Calculated properties

compound	symmetry	functional	remark	result
AgS<sub>2</sub>Sc	C2	DFT-r2SCAN	-	unit cell volume (Z = 2) 158.7 Å³
(C<sub>2</sub>H<sub>6</sub>O)<sub>2</sub>(Br<sub>2</sub>)	C2	r²SCAN+D4	-	unit cell volume 465.2 Å³; number of formula units Z 2
Br<sub>4</sub>CsK<sub>3</sub>	Im-3m	DFT-PBE	-	unit cell volume 573.4 Å³; number of formula units Z 2
Co<sub>5</sub>Ir<sub>2</sub>Pd<sub>8</sub>	I4/m	DFT-r2SCAN	-	unit cell volume 411.0 Å³; number of formula units Z 2
Ag<sub>10</sub>BaGa<sub>2</sub>	Fmmm	DFT-r2SCAN	-	unit cell volume 1007 Å³; number of formula units Z 4
Rh	-	DFT-PBEsol	-	unit cell volume 54.14 Å³; number of atoms in the cell 4
PdAlGe2Ir2Te3	P21/c	r²SCAN+rVV10	-	unit cell volume 730.1 Å³; number of atoms in the cell 36
Bi3SbS3Te3	Pm	rev-vdW-DF2	-	unit cell volume (10 atoms) 299.0 Å³
AsPd<sub>6</sub>Si	Pmc2<sub>1</sub>	DFT-r2SCAN	-	unit cell volume 241.8 Å³; number of atoms in the cell 16
FrBrCl	C2/m	PET-MAD-S 1.6+D3(BJ) (machine-learned potential)	-	unit cell volume (12 atoms) 474.4 Å³
Ag<sub>6</sub>Br<sub>5</sub>Cl	P3m1	r²SCAN+rVV10	-	unit cell volume 318.7 Å³; number of formula units Z 1
C<sub>2</sub>N<sub>3</sub>Ta<sub>2</sub>Ti<sub>3</sub>	P3m1	DFT-r2SCAN	-	unit cell volume 105.4 Å³; number of formula units Z 1
Sc2SeBr2	R-3m	r²SCAN+rVV10	-	unit cell volume (hexagonal axes) 360.8 Å³; number of atoms in the cell 15; volume per atom 24.05 Å³
BaSe<sub>2</sub>Te	P4mm	DFT-HSE06	-	unit cell volume (Z = 1) 126.6 Å³
epsilon-Cu<sub>3</sub>Sn	Cmcm	RPBE	-	unit cell volume 1209 Å³; number of atoms in the cell 80; volume per atom 15.11 Å³
Cu<sub>2</sub>F<sub>8</sub>Sb	C2/m	r²SCAN+U	-	unit cell volume 289.5 Å³; number of atoms in the cell 22
Si	C2/m	PET-OMAD-S (machine-learned potential)	-	unit cell volume 333.2 Å³; number of atoms in the cell 16; volume per atom 20.82 Å³
TaBSn2	P3m1	rSCAN	-	unit cell volume (4 atoms) 83.70 Å³
CsHgNaTe<sub>2</sub>	I-4m2	DFT-PBEsol	-	unit cell volume (10 atoms) 346.5 Å³
BiGa<sub>2</sub>P	P-4m2	DFT (LDA)	-	unit cell volume (4 atoms) 99.30 Å³
rock-salt HfN	Fm-3m	DFT (LDA)	-	unit cell volume 87.91 Å³; number of formula units Z 4; volume per atom 10.99 Å³
GaLa<sub>4</sub>PS<sub>2</sub>	P2/m	DFT (LDA)	-	unit cell volume (8 atoms) 207.8 Å³; volume per atom 25.97 Å³
BCa<sub>2</sub>ClN<sub>2</sub>	R-3m	DFT-r2SCAN	-	unit cell volume (hexagonal axes, Z = 3) 315.9 Å³; volume per atom 17.55 Å³
CaCo<sub>2</sub>S<sub>4</sub>	Fd-3m	PET-OMAD-S (machine-learned potential)	-	unit cell volume (56 atoms) 990.2 Å³
Na2Al2Po3Te	Fmm2	PET-MAD-S 1.6 (machine-learned potential)	-	unit cell volume (Z = 4) 1004 Å³; volume per atom 31.38 Å³
AlN	Fm-3m	r²SCAN+D3(BJ)-ATM	-	unit cell volume (8 atoms) 65.34 Å³
Pb<sub>2</sub>SSe<sub>2</sub>Sn	Imm2	DFT-r2SCAN	-	unit cell volume (12 atoms) 333.8 Å³
Ca<sub>2</sub>GaNiPt	Cm	DFT-PBEsol	-	unit cell volume 196.6 Å³; number of atoms in the cell 10; volume per atom 19.66 Å³
Rh<sub>2</sub>S<sub>3</sub>	Pbcn	vdW-DF-cx	-	unit cell volume 309.8 Å³; number of formula units Z 4
Ba<sub>2</sub>CoO<sub>3</sub>	Immm	DFT-HSE06	doubtful	unit cell volume 200.1 Å³; number of atoms in the cell 12; volume per atom 16.67 Å³
ZrTiSe3Te	Cm	r²SCAN+rVV10	-	unit cell volume 304.7 Å³; number of formula units Z 2
GeSi3O8	P2/m	SevenNet-l3i5 (machine-learned potential)	-	unit cell volume (12 atoms) 100.8 Å³